glassy SiN (atomic ratio Si:N = 42.9:57.1), Agᵢ, mean value for the sites sampled
functional: hybrid DFT (HSE06)
remark: this method failed its lab check in oxides; a learned potential made the glass
transition level above valence band (+1/0): 2.75 eV
transition level below conduction band (+1/0): 1.46 eV
transition level above valence band (0/-1): 2.27 eV
transition level below conduction band (0/-1): 1.94 eV
transition level above valence band (+1/-1): 2.51 eV
transition level below conduction band (+1/-1): 1.70 eV

NaCrGe2Cl8 (P-1)
functional: r²SCAN+U+rVV10 shifted to the HSE06 gap
refractive index at long wavelengths: 2.01
electronic permittivity: 4.03
refractive index at 589 nm: 2.10
birefringence at long wavelengths: 0.126
birefringence at 589 nm: 0.185
Abbe number: 12

hexagonal potassium antimonide
functional: r²SCAN+rVV10
mean electron mass: 0.18 m_e

AlP0.8125As0.1875/AlP heterojunction on a (110) AlP0.8125As0.1875 substrate
functional: HSE06+SOC
electron barrier from the first layer into the second: -0.0417 eV
hole barrier from the first layer into the second: 0.108 eV
calculated first layer's gap: 2.15 eV
calculated second layer's gap: 2.22 eV

LaGaCO (R3̄m)
functional: DFT (PBEsol)
lowest optical phonon at the zone centre (negative if imaginary): 75.85 cm⁻¹

CaSc2Te4 (P2/m)
functional: r²SCAN+rVV10
isochoric specific heat at 298 K: 0.262 J/(g K)

Mg4V2O9 (P-3c1), electrons
functional: r²SCAN+SOC
remark: The electrons are so heavy that they may hop rather than move in bands, which the calculation assumes
Seebeck coefficient at 600 K (doping 1e+18 per cm³): -833 μV/K
Seebeck coefficient at 600 K (doping 1e+19 per cm³): -635 μV/K
Seebeck coefficient at 600 K (doping 1e+20 per cm³): -436 μV/K
Seebeck coefficient at 600 K (doping 1e+21 per cm³): -239 μV/K

Fe2ScTiO6 (R3)
functional: r²SCAN+U shifted to the HSE06 gap
refractive index at 589 nm (across c): 2.50
refractive index at 589 nm (along c): 2.44

Hf₂Fe₅B₄ (Fmmm)
functional: DFT (r2SCAN)
states at Fermi level with spin-orbit coupling: 0.48 per eV per atom
cohesive energy with spin-orbit coupling: 5.77 eV/atom

Ga2SiTe (I-42d), (001) surface, ending in half a plane of Ga over SiTe
functional: r²SCAN+rVV10
surface energy: 1.04 J/m2

silicon, V_Si–C_Si complex
functional: hybrid DFT (HSE06)
transition level above valence band (+1/0): 0.21 eV
transition level below conduction band (+1/0): 0.93 eV
transition level above valence band (0/-1): 0.60 eV
transition level below conduction band (0/-1): 0.55 eV
transition level above valence band (-1/-2): 1.01 eV
transition level below conduction band (-1/-2): 0.13 eV

barium hexafluorostannate (R3̄m)
functional: DFT (r2SCAN)
volume: 15.1 Å³/atom

CrNi₂Rh₅ (I4/mmm)
functional: DFT (r2SCAN)
resistivity times mean free path along worst axis: 7.59 ×10⁻¹⁶ Ω m²
spin polarisation of current: -39 %

BaPdSn₂ (R3̄m)
functional: DFT (r2SCAN)
quadrupole coupling size (Pd): 44.3 MHz
highest NQR line (Pd): 13.3 MHz
field gradient Vzz (Sn): -1.90 ×10²¹ V/m²
field gradient's asymmetry (Sn): 0.00

ordered Ba₀.₅Sr₀.₅Ta₀.₅Nb₀.₅O₃ (F4̄3m)
functional: DFT (LDA)
volume: 13.0 Å³/atom

Pt₂NiGe (I4/mcm)
functional: DFT (r2SCAN)
mean interband ε2 from 800 to 2500 nm: 35

CsLiPbS₂ (C2/m)
functional: r²SCAN+rVV10
field gradient Vzz (Cs): -8.71 ×10²¹ V/m²
field gradient's asymmetry (Cs): 0.26
quadrupole coupling size (Cs): 0.722 MHz
highest NQR line (Cs): 0.154 MHz
field gradient Vzz (Li): -0.055 ×10²¹ V/m²
field gradient's asymmetry (Li): 0.82

Zr3Al (Pm-3m)
functional: r²SCAN with the coupling to phonons
Sommerfeld coefficient γ in r2SCAN: 9.09 mJ/(mol K²)

LaNi3Al2 (P6/mmm)
functional: DFT (r2SCAN)
electrons per atom (filled shells, Al 3p): 2.3
band centre from the Fermi level (filled shells, Al 3p): -3.41 eV

Pt2HfGa (Fm-3m)
functional: DFT (r2SCAN)
unscreened plasma energy of free electrons: 6.14 eV
lowest plasmon: 14.82 eV
plasmonic quality −ε1/ε2 at 633 nm: 0.72
sunlight absorbed by an opaque piece: 36 %
daylight through a 10 nm film: 49 %
mean interband ε2 from 800 to 2500 nm: 40

rhenium triiodide (P2₁/m)
functional: r²SCAN+rVV10 shifted to the HSE06 gap
refractive index at 589 nm (at 25° from a): 2.71
refractive index at 589 nm (at 45° from c): 3.24
refractive index at 589 nm (along b): 3.29

La₃FeAl₃Ge₂ (P6̄2m)
functional: DFT (r2SCAN)
mean Bader basin volume (La): 22.7 Å³
mean Bader basin volume (Fe): 21.6 Å³
mean Bader basin volume (Al): 18.2 Å³
mean Bader basin volume (Ge): 29.2 Å³

Ta₂Mn₃Co (R3̄m)
functional: DFT (r2SCAN)
states at the Fermi level per eV per atom of its element (Ta 5d): 0.46
states at the Fermi level per eV per atom of its element (Mn 3d): 0.37
states at the Fermi level per eV per atom of its element (Co 3d): 0.29

NaBaYBr6 (P-31c)
functional: r²SCAN+rVV10
energy of formation: -2.16 eV/atom